First-principles data

ScInCrCl<sub>6</sub> [C2, monoclinic]; r2SCAN+U+rVV10; spontaneous magnetization: 0.19 T
Ga2Al4P3As3 [P3m1]; r2SCAN+D4; enthalpy of formation: -0.59 eV/atom
PbZr3O8 [I-42m]; r2SCAN meta-GGA; elastic modulus c<sub>11</sub>: 415 GPa; elastic modulus c<sub>12</sub>: 130 GPa; elastic modulus c<sub>13</sub>: 78.7 GPa; elastic modulus c<sub>33</sub>: 259 GPa; elastic modulus c<sub>44</sub>: 19.5 GPa; elastic modulus c<sub>66</sub>: 17.8 GPa
WGe [P4/nmm, tetragonal]; PET-MAD-S 1.6 (machine-learned potential); mean atomic volume: 15.1 Å3/atom
MgCdSi<sub>2</sub>P<sub>4</sub> [I-4, tetragonal]; r2SCAN meta-GGA; DOS effective mass m<sub>d</sub>* of the conduction band: 0.41 m_e; electron effective density of states (Nc) at room temperature: 6.6e+18 cm^-3; energy separation to the next conduction band: 0.75 eV; hole mass: 0.64 m_e; DOS effective mass m*<sub>DOS</sub> (holes): 0.70 m_e; effective density of states in the valence band at room temperature: 1.5e+19 cm^-3
LaAt<sub>3</sub> [Cmcm, orthorhombic]; GAM; calculated E<sub>g</sub>: 0.75 eV
V-phase Sc<sub>2</sub>AlSi<sub>2</sub>, (100) face, half a plane of Al termination above Si; r2SCAN meta-GGA; average surface stress (f<sub>xx</sub> + f<sub>yy</sub>)/2 (positive in tension): 0.9 N/m
MgAg<sub>4</sub>Ga<sub>2</sub> [I4/mmm, tetragonal]; r2SCAN meta-GGA; minimum Ga–Ga interatomic distance: 2.65 Å; minimum Ag–Ag interatomic distance: 2.77 Å; Mg–Ag nearest-neighbor distance: 2.89 Å
Ba<sub>3</sub>Ga<sub>10</sub>GeO<sub>20</sub> [C2/m, monoclinic]; r2SCAN + SOC; VB spin splitting: 0.00 meV; α (VB spin splitting): 0.00 eV Å; conduction-band spin splitting Δ<sub>c</sub>: 0.00 meV; SOC-induced spin-splitting parameter α (conduction band): 0.00 eV Å
Pd3Ge4 [R-3m]; r2SCAN meta-GGA; a-axis length: 3.938 Å; unit-cell parameter c: 27.20 Å; density ρ: 8.316 g/cm³; average nearest-neighbour interatomic distance: 2.556 Å; shortest interatomic distance: 2.516 Å
ZrTiC [C2/m, monoclinic]; r2SCAN meta-GGA (remark: metallic, and in good metals electrons carry most of the heat); Wiedemann–Franz electronic thermal conductivity at room temperature: 20 W/(m·K); Pugh's ratio B/G: 1.90; longitudinal sound velocity: 6.29 km s⁻¹; transverse elastic wave velocity v<sub>t</sub>: 3.50 km s⁻¹; average acoustic velocity: 3.89 km s⁻¹; θ<sub>D</sub>: 468 K; κ<sub>L</sub>,min: 1.2 W/(m·K)
PdPt<sub>2</sub>Zn<sub>3</sub> [P4/mmm, tetragonal]; r2SCAN meta-GGA; colour parameter L*: 80; color coordinate a*: 0.00; color parameter b*: 6; CIELAB chroma: 6